Computed values

HSE06 predicts that a N atom occupying an O lattice site (N_O) in monoclinic silver copper oxide (AgCu2O4) [#15] (1/16 substitution) has a density of states within about 0.4 eV of the Fermi level of 0.193 states/eV per atom. r²SCAN predicts that SrSbO2I [Cmcm] has a formation energy of -2.1 eV/atom. r²SCAN predicts that LuBiO3 [R-3] (at 4 GPa) has a lowest optical phonon at the zone centre (negative if imaginary) of 108.3 cm⁻¹, a mean electronic relative permittivity of 5.200, a long-wavelength refractive index (mean over directions) of 2.280 and a birefringence (extraordinary less ordinary index) of -0.043. r²SCAN predicts that tetragonal potassium copper oxide (KCuO) [#139] (remark: without LO-TO splitting) has a highest zone-center phonon frequency of 608 cm-1. r2SCAN+rVV10+SOC gives the (010) surface plane of orthorhombic ordered PbS0.8Te0.2 [#71] (12.1 Å thick) (remark: doubtful: it includes the strain energy of another functional's geometry) a surface energy of 0.2 J/m2. r2SCAN+rVV10 predicts that a CrI3(0001) [R-3]/CdS(10-10) [P63mc] junction has a work of separation of 0.27 J/m², a shortest distance across of 3.46 Å and an interface dipole of -0.55 eV. r²SCAN gives orthorhombic strontium palladium silicide (SrPd4Si) [#51] a states at the Fermi level of 0.33 per eV per atom. r²SCAN predicts that tetragonal TaVW4 intermetallic [#123] has a colour CIELAB (L*) of 78, a colour CIELAB (a*) of 1, a colour CIELAB (b*) of 0.00 and a colour CIELAB (C*) of 1. r²SCAN predicts that tetragonal CoIr8 intermetallic [#139] (remark: metallic, and in good metals electrons carry most of the heat) has a bulk over shear modulus of 1.64, a longitudinal sound speed of 5.47 km/s, a transverse sound speed of 3.18 km/s, a mean sound speed of 3.52 km/s, a Debye temperature of 436 K and a minimum lattice thermal conductivity of 1.1 W/(m K). HSE06 gives cubic rubidium europium fluoride (RbEu3F10) [#225] a calculated least direct gap of 5.12 eV. r²SCAN gives rhombohedral yttrium zinc titanium oxide (Y2ZnTiO6) [#146] (temperature: 300 K) a lattice thermal conductivity (a) of 5.3 W/(m K), a lattice thermal conductivity (b) of 5.3 W/(m K) and a lattice thermal conductivity (c) of 4.6 W/(m K). r²SCAN predicts that cubic barium calcium iridium oxide (Ba2CaIrO6) [#225] has a vibrational free energy (50 K) of 55 meV/atom, a vibrational free energy (100 K) of 52 meV/atom, a vibrational free energy (200 K) of 38 meV/atom, a vibrational free energy (298 K) of 16 meV/atom, a vibrational free energy (600 K) of -90 meV/atom and a vibrational free energy (1000 K) of -288 meV/atom.